Compound, Symmetry, Functional, Re(ε) at 633 nm, Imaginary part of the relative permittivity at 633 nm
AgMgBa, "Pnma, orthorhombic", r2SCAN meta-GGA, -9.0, 12
AgCuY2, "P4/mmm, tetragonal", r2SCAN meta-GGA, -3.1, 5.9
Rh2NaO4, "Pnma, orthorhombic", r2SCAN meta-GGA, 6.8, 2.5
Ta2HfSb, "Cmcm, orthorhombic", r2SCAN meta-GGA, 1.4, 19
NiTi2Si2, "C2/m, monoclinic", r2SCAN meta-GGA, 2.3, 19
Ni4DySi, "Cmmm, orthorhombic", r2SCAN meta-GGA, -7.4, 17
SrSn, Cmcm, r2SCAN meta-GGA, 17, 16
Ga6PdY, "P4/mmm, tetragonal", r2SCAN meta-GGA, -2.3, 27